1. C8H8Cl2CoN2S2 (space group C2/c): r²SCAN+rVV10 unit cell volume 1130 Å³, number of formula units Z 4, volume per atom 12.28 Å³
2. TiRh4Al5 (space group P4/mmm): DFT-r2SCAN unit cell volume 138.0 Å³, number of atoms in the cell 10
3. Rh2CoBi (space group I4/mmm): DFT-PBEsol unit cell volume 120.5 Å³, number of atoms in the cell 8
4. CaSc2Rh3 (space group P4/mmm, No. 123): DFT-PBEsol unit cell volume 102.7 Å³, number of formula units Z 1, volume per atom 17.11 Å³
5. Cs2As3 (space group Fmmm): PBEsol+D3(BJ) unit cell volume (40 atoms) 1433 Å³
6. MgS (space group I-43m, No. 217): DFT-r2SCAN unit cell volume (16 atoms) 453.5 Å³, volume per atom 28.34 Å³
7. 2H-LiTaS2: r²SCAN+rVV10 unit cell volume (8 atoms) 123.9 Å³
8. GaHf2AsSeS (space group P-4m2): DFT-r2SCAN unit cell volume (12 atoms) 217.0 Å³
9. TiTaCoAl3 (space group Amm2, No. 38): DFT-PBEsol unit cell volume (12 atoms) 175.4 Å³
10. TcCl3 (space group C2/m): rVV10 unit cell volume (Z = 4) 347.8 Å³, volume per atom 21.73 Å³
11. EuPtAgGe2 (space group I-4m2): PBEsol+U (remark: not the ground state) unit cell volume 197.7 Å³, number of atoms in the cell 10
12. InAl7N2Sb6 (space group Pmm2, No. 25): PET-OMAD-S (machine-learned potential) unit cell volume 363.6 Å³, number of formula units Z 1
13. Mg5Cd (space group P-62m, No. 189): PET-OMAD-S (machine-learned potential) unit cell volume 129.3 Å³, number of formula units Z 1
14. KCrOsO6 (space group P312): PET-OMat-S (machine-learned potential) unit cell volume 140.7 Å³, number of atoms in the cell 9, volume per atom 15.63 Å³
15. MoP2 (space group C2/m, No. 12): SCAN+rVV10 unit cell volume (Z = 4) 173.4 Å³, volume per atom 14.45 Å³
16. In2GaAlO6 (space group R-3, No. 148): SevenNet-0 (machine-learned potential) unit cell volume (hexagonal axes) 329.5 Å³, number of formula units Z 3
17. GeTiO4 (space group P312, No. 149): SevenNet-l3i5 (machine-learned potential) unit cell volume (12 atoms) 267.7 Å³
18. clausthalite (PbSe): DFT (LDA) unit cell volume (Z = 4) 220.2 Å³, volume per atom 27.52 Å³
19. MgZn2Cd3O6 (space group Cm, No. 8): DFT-PBEsol unit cell volume (Z = 2) 333.0 Å³, volume per atom 13.87 Å³
20. Mg5ZrTa3 (space group Imm2): SG4 unit cell volume 363.6 Å³, number of formula units Z 2
21. TiCrN (space group P4/nmm, No. 129): PET-OMat-S (machine-learned potential) unit cell volume (6 atoms) 62.88 Å³, volume per atom 10.48 Å³
22. BaSrAlNbO6 (space group F-43m, No. 216): DFT-r2SCAN unit cell volume (Z = 4) 490.4 Å³
23. Y2Ti5AlGe2 (space group I4/mmm, No. 139): DFT-PBE unit cell volume (Z = 2) 385.2 Å³, volume per atom 19.26 Å³
24. Cu2HfAs2 (space group P-3m1, No. 164): DFT-HSE06 unit cell volume 85.83 Å³, number of atoms in the cell 5, volume per atom 17.17 Å³
25. BaLaCd10 (space group Pmmm, No. 47): DFT-PBEsol unit cell volume (12 atoms) 299.0 Å³
26. Fe2RuSi (space group Pmmm, No. 47): DFT-r2SCAN unit cell volume 48.36 Å³, number of atoms in the cell 4, volume per atom 12.09 Å³
27. Li4SrN2 (space group P4_2/mnm, No. 136): DFT-r2SCAN unit cell volume (14 atoms) 159.2 Å³
28. Ta3AlC2 MAX phase: SevenNet-l3i5 (machine-learned potential) unit cell volume (Z = 2) 161.2 Å³
29. Zn2Sn2Sb3P (space group C2, No. 5): r²SCAN+rVV10 unit cell volume 457.9 Å³, number of formula units Z 2
30. ScAuIn (space group F-43m): DFT-r2SCAN unit cell volume (12 atoms) 274.3 Å³, volume per atom 22.86 Å³
31. InAlPAs (space group P-4m2, No. 115): DFT-PBE unit cell volume 198.9 Å³, number of atoms in the cell 8
32. Co16B15 (space group Cm): DFT-r2SCAN unit cell volume 480.5 Å³, number of formula units Z 2, volume per atom 7.750 Å³